Computed values

Formula & Space group & Theory & Result \\
\hline
tetragonal CsO2 & No. 139 & DFT-r2SCAN & unit cell volume 144.5 Å³; number of atoms in the cell 6; volume per atom 24.09 Å³ \\
Ca4Ag3AuAs4 & Imm2 & DFT-PBEsol & conventional cell volume (Z = 2) 520.1 Å³ \\
Ir5Ni & No. 123 & HISS & unit cell volume 79.54 Å³; number of atoms in the cell 6 \\
Cd2Sn3O8 & No. 12 & AM05 & cell volume (Z = 2) 358.6 Å³ \\
TaMo2 & No. 164 & DFT-PBE & cell volume (3 atoms) 49.52 Å³ \\
ordered Sn0.75Si0.25S2 & No. 166 & DFT (LDA) & cell volume (hexagonal axes) 765.1 Å³; number of atoms in the cell 36 \\
KB6 & Pm-3m & revPBE & conventional cell volume 76.79 Å³; number of formula units Z 1; volume per atom 10.97 Å³ \\
Janus SnSSe & P3m1 & PET-MAD-S 1.6+D3(BJ) (machine-learned potential) & cell volume (Z = 1) 73.18 Å³ \\
ordered Hf0.5Zr0.5TiCN & No. 12 & SevenNet-0 (machine-learned potential) & unit cell volume 360.5 Å³; number of atoms in the cell 32 \\
Ni6In2N & No. 225 & DFT-PBEsol & unit cell volume 422.5 Å³; number of atoms in the cell 36 \\
Ba3Al2Sb4 & No. 58 & DFT-HSE06 & unit cell volume (Z = 2) 662.8 Å³ \\
UOs3B2 & No. 191 & DFT-r2SCAN & cell volume (6 atoms) 79.02 Å³ \\